Simulation summary

With r²SCAN, we obtain for Na2Cr2PaS6 (C2/m, No. 12) a mean Na Bader volume of 9.5 Å3, a mean Cr Bader volume of 10.3 Å3, a mean Pa Bader volume of 18.6 Å3 and a mean S Bader volume of 29.3 Å3.
Calculations on Ga2S3 (Cm, No. 8) with r²SCAN+rVV10 and r²SCAN yield an electron Fröhlich parameter αe of 0.965, a polaronic binding energy of a conduction electron of 33 meV, an electron-polaron mass m_pol of 0.41 m_e, a dimensionless Fröhlich hole–phonon coupling constant of 2.24, an Eb (hole polaron) of 80 meV and an averaged LO-phonon energy ELO of 33 meV.
With r²SCAN, we obtain for SrCoZn2Ga (P4/mmm, No. 123) an E_f of -0.21 eV per atom.
Calculations on CdMg2STe2 (C222, No. 21) with HSE06 yield an E_f of -0.90 eV per atom.
With r²SCAN, we obtain for YRuAl (Pnma, No. 62) an imaginary part of the dielectric constant due to interband transitions at 0.5 eV of 67, an imaginary part of the dielectric constant due to interband transitions at 0.75 eV of 46, an imaginary part of the dielectric constant due to interband transitions at 1 eV of 45, an imaginary part of the dielectric constant due to interband transitions at 1.25 eV of 41, an imaginary part of the dielectric constant due to interband transitions at 1.5 eV of 37 and an imaginary part of the dielectric constant due to interband transitions at 2 eV of 29.
With r²SCAN-L, we obtain for W3S8O (Cmmm, No. 65) (at 4 GPa) a calculated E_gap of 0.00 eV.
Calculations on LiAsF6·3H2O (P6_3mc, No. 186) with r²SCAN and r²SCAN+rVV10 (remark: signs depend on the cell's orientation) yield a linear EO (Pockels) coefficient r33 of -1.01 pm/V, a linear EO (Pockels) coefficient r13 of 0.60 pm/V and a linear EO (Pockels) coefficient r51 of -0.16 pm/V.
With r²SCAN+rVV10, we obtain for Sr3InP3 (Cmce) an electron m* (∥ c) of 0.47 m_e, an electron effective mass along [010] of 0.52 m_e and an effective mass of electrons along the crystallographic a axis of 0.78 m_e.